DFT results

| Crystal | Space group | Case | Functional | Remark | Result |
|---|---|---|---|---|---|
| La$_4$Ir$_2$Au$_5$ | P2/m | - | DFT (r2SCAN) | - | occupation n_5d per La atom 2.1; occupied La 5d band center relative to the Fermi level -2.96 eV; occupation n_4f per La atom 0.2; occupied La 4f band center relative to the Fermi level -2.40 eV; occupation n_5d per Ir atom 8.1; occupied Ir 5d band center relative to the Fermi level -2.49 eV |
| SrPdScSe$_3$ | Cmcm | - | DFT (r2SCAN) | - | ΔH$_f$ -1.58 eV/atom |
| Ba$_{10}$Ge$_7$O$_3$ | P$\bar{6}$m2 | - | DFT (r2SCAN) | - | ε″ (interband, 0.5 eV) 13; ε″ (interband, 0.75 eV) 18; ε″ (interband, 1 eV) 11; ε″ (interband, 1.25 eV) 8.2; ε″ (interband, 1.5 eV) 6.7; ε″ (interband, 2 eV) 5.6 |
| KV$_5$S$_8$ | Cm | - | hybrid DFT (HSE06) | - | computed min. direct gap 1.42 eV |
| HfZr2CoNi2Al3 | Amm2 | -1% biaxial strain in the (001) plane | PBEsol+DMFT | - | maximum long-time d-shell magnetic moment in the paramagnetic phase 0.143 Bohr magnetons; largest unscreened (instantaneous) d-shell local moment 1.355 Bohr magnetons; quasiparticle mass renormalisation 1.124 |
| Ge7Si9 | Pm | at 300 K | DFT (r2SCAN) | - | median mean free path of heat-carrying phonons 650 nm; median group velocity of heat-carrying phonons 3.3 km/s; thermal-conductivity-weighted median phonon lifetime 170 ps |
| Li$_2$Ba$_6$Pb$_3$(P$_4$O$_{13}$)$_2$(P$_2$O$_7$)$_2$ | P$\bar{1}$ | - | DFT (r2SCAN) | - | shortest P–O distance 1.49 Å; shortest Li–O distance 1.93 Å; shortest Pb–O distance 2.42 Å; shortest Ba–O distance 2.65 Å |
| tetragonal cadmium diphosphide | - | - | r²SCAN shifted to the HSE06 gap | - | computed absorption onset relative to the band gap 0.31 eV; direct absorption onset at α = 10 μm⁻¹ 2.71 eV; direct contribution to the absorption coefficient at 589 nm 0.00 per μm; ideal solar conversion efficiency of a 0.5 micron thick PV cell without phonon-assisted absorption 12.1 % |
| B2 LuRh | - | - | DFT (r2SCAN) | - | avg. Bader charge (Lu) 1.54 e; avg. Bader charge (Rh) -1.54 e |
| Pb2ScUS6 | P21/c | - | DFT (r2SCAN) | - | abs(m$_{spin}$) on U (SOC) 1.07 Bohr magnetons |
| rock-salt strontium telluride | Fm$\bar{3}$m | interstitial Te, in the growth that favours it most | r²SCAN+rVV10 with HSE06 band edges | - | ΔH$_f$ (E$_F$ = E$_{VBM}$ + E$_g$/2) 2.12 eV |
| a-Hf–Zr–Si–Al–O–N (16.5 at.% Hf, 8.4 at.% Zr, 6.6 at.% Si, 5.1 at.% Al, 48.8 at.% O and 14.6 at.% N) | - | - | r²SCAN+rVV10 | a learned potential made the glass | ρ 6.82 g cm⁻³ |
| PtRhO4 | P2/m | - | DFT (r2SCAN) | - | ΔH$_f$ -0.78 eV/atom |
| K2PbSeTe | P21/m | - | DFT (r2SCAN) | - | relative permittivity ε$_r$ (electronic contribution, averaged over directions) 5.028; n$_{avg}$ (long-wavelength limit, mean over directions) 2.242 |
| PtS-type platinum monoxide | - | p-type transport | r²SCAN + spin-orbit coupling | The undoped crystal's own electrons and holes change the coefficient by 10 μV/K or more up to 10²⁰ per cm³ at 300 K, up to 10²¹ at 600 K and up to 10²¹ at 900 K, and the second set's often at heavier doping and lower temperature too. Those values hang on the overlap, and on giving electrons and holes the same relaxation time. r2SCAN can close a real gap | S (900 K, doping 1e+18 cm⁻³) 54 μV/K; S (900 K, doping 1e+19 cm⁻³) 55 μV/K; S (900 K, doping 1e+20 cm⁻³) 69 μV/K; S (900 K, doping 1e+21 cm⁻³) 135 μV/K |
| Ba2VO4 | P21/c | - | r²SCAN+U | - | E_above_hull 0.0 meV per atom; mass density 5.33 g cm⁻³ |